| Crystal | Space group | Theory | Result |
|---|---|---|---|
| AgCuF4 | P21/c | r2SCANh | unit cell volume (12 atoms) 147.6 Å³; volume per atom 12.30 Å³ |
| PtCo3Ge4 | Pm | PET-OMat-S (machine-learned potential) | volume of the conventional unit cell 113.6 Å³; number of atoms in the cell 8 |
| BaCa2Ag | P4/mmm | DFT (r2SCAN) | unit cell volume (Z = 1) 151.4 Å³ |
| MgHg3S3Te | Pmn21 | DFT (r2SCAN) | cell volume 437.7 Å³; number of atoms in the cell 16; volume per atom 27.36 Å³ |
| Tl2MnSnS4 | I-42m | MACE-MPA-0 (machine-learned potential) | volume of the conventional unit cell 428.4 Å³; number of formula units Z 2 |
| SrPbSn | P2/m | r2SCAN+rVV10 | unit cell volume 200.5 Å³; number of formula units Z 2 |
| CdHg2Te3 | P3m1 | DFT-PBEsol | cell volume 206.9 Å³; number of atoms in the cell 6 |
| In2Ga3As5 | Imm2 | MACE-MPA-0 (machine-learned potential) | cell volume 522.1 Å³; number of formula units Z 2; volume per atom 26.11 Å³ |
| U2Ni2In | P4/mbm | DFT (LDA) | unit cell volume (Z = 2) 177.1 Å³; volume per atom 17.71 Å³ |
| TbNiB4 | I4/mmm | DFT (r2SCAN) | cell volume (48 atoms) 481.4 Å³; volume per atom 10.03 Å³ |
| Heusler Co2TiGa | - | revPBE+D3 | cell volume (Z = 4) 188.8 Å³; volume per atom 11.80 Å³ |
| In2SnBi2 | C2/m | r2SCAN+rVV10 | unit cell volume (20 atoms) 592.2 Å³ |
| Ti3MoCo2 | P4/mmm | hybrid DFT (HSE06) | conventional cell volume (Z = 1) 82.66 Å³ |
| LaYAuZn | P4mm | DFT-PBEsol | volume of the conventional unit cell (Z = 1) 94.64 Å³ |
| Cs2PtF5 | P4/mmm | DFT (r2SCAN) | unit cell volume 178.6 Å³; number of atoms in the cell 8 |
| AgCuSn | F-43m | PET-OMat-S (machine-learned potential) | volume of the unit cell (Z = 4) 237.2 Å³ |
| CrPd6Au2 | C2/m | DFT-PBEsol | unit-cell volume (Z = 2) 268.4 Å³ |
| Sr2FeMoSe6 | Fm-3m | AM05 | cell volume V (Z = 4) 959.1 Å³ |
| Cs2MnCl5Br | I4mm | r2SCAN0 | cell volume V 555.8 Å³; number of formula units Z 2; volume per atom 30.88 Å³ |
| Heusler YCu2In | Fm-3m | SevenNet-l3i5 (machine-learned potential) | unit-cell volume 293.8 Å³; number of formula units Z 4 |
| Mg6CdO7 | R-3m | MACE-MPA-0 (machine-learned potential) | volume of the conventional unit cell (hexagonal axes) 428.1 Å³; number of formula units Z 3 |
| Ag2CuSn | P3m1 | DFT (LDA) | cell volume 68.20 Å³; number of atoms in the cell 4 |
| Zr2P2S | I4/mmm | rSCAN | unit cell volume 304.9 Å³; number of atoms in the cell 10 |
| In2Au4PBi | I4/mmm | PET-OMat-S (machine-learned potential) | conventional cell volume (16 atoms) 367.5 Å³ |
| Ce3CoSn | Pm-3m | DFT-PBEsol | unit cell volume 128.4 Å³; number of formula units Z 1 |
| CaHfZrIr2 | I-4m2 | PET-OMAD-S (machine-learned potential) | cell volume (10 atoms) 216.7 Å³; volume per atom 21.67 Å³ |
| Mg2AuAs | Fm-3m | hybrid DFT (HSE06) | conventional cell volume (16 atoms) 297.1 Å³ |
| wurtzite-derived Zn2PN3 | - | DFT-PBE | conventional cell volume (24 atoms) 258.0 Å³ |
| Ca3AgAu4 | P4/mmm | DFT (r2SCAN) | cell volume V 175.1 Å³; number of formula units Z 1 |
| antiperovskite Fe3AgN | - | DFT (r2SCAN) | unit-cell volume (5 atoms) 58.35 Å³; volume per atom 11.67 Å³ |
| MnZnSn2O6 | R3 | HISS | cell volume V (hexagonal axes, 30 atoms) 346.2 Å³ |
| Lu4SiAsSe2 | P2/m | DFT (r2SCAN) | cell volume (8 atoms) 183.6 Å³ |